Computed values

Crystal, Space group, Case, Theory, Remark, Result
Ge4Se3S, #31, -, r²SCAN+SOC, "The undoped crystal's own electrons and holes change the coefficient by 10 μV/K or more up to 10¹⁸ per cm³ at 900 K, and the second set's often at heavier doping and lower temperature too. Those values hang on the gap, and on giving electrons and holes the same relaxation time. r2SCAN usually makes a gap too narrow. HSE06 gives these bands a gap of 1.11 eV", Seebeck coefficient S of the undoped material at 600 K 100 uV/K; Seebeck coefficient S of the undoped material at 900 K 52 uV/K
K3AgSn3Se8, P4/nbm, -, r²SCAN+rVV10, -, bulk modulus B0 22 GPa
CuGeO3, #12, -, r²SCAN+rVV10, -, electron mass parallel to the b-axis 1.7 m0; electron effective mass along a direction 24° from the reciprocal axis c* 5.2 m0; effective electron mass at 4° to the [10−1] direction 36 m0
MgNa4TeO6, #5, O_i, r²SCAN with HSE06 band edges, -, trap level Et − Ev (+1/0) 1.48 eV; donor ionization energy (+1/0) 3.12 eV
LaBa2SbO6, #148, "K_Ba, in the growth that favours it most", r²SCAN with HSE06 band edges, -, E_form at the VBM (q = +1) 0.77 eV; E_form at the VBM (q = 0) 1.15 eV; E_form at the VBM (q = -1) 2.03 eV
Cs10Ge4MoS16, Cm, -, DFT (r2SCAN), -, volume per atom 36 Å³/atom
TlN2H6F, #15, -, r²SCAN+rVV10, -, energy above the ground-state hull 33 meV/atom; E_coh 3.33 eV atom⁻¹; mass density 4.11 g/cm3; formation energy per atom including spin-orbit coupling -0.628 eV atom⁻¹
SnGa2In3Ba5, #187, -, DFT (r2SCAN), -, modulus of the gallium nuclear quadrupole coupling e²Qq/h 7.81 MHz; highest pure quadrupole resonance frequency of gallium 3.91 MHz; principal component of the electric field gradient at the tin site -1.83 ×10²¹ V/m²; tin electric field gradient (EFG) asymmetry parameter 0.00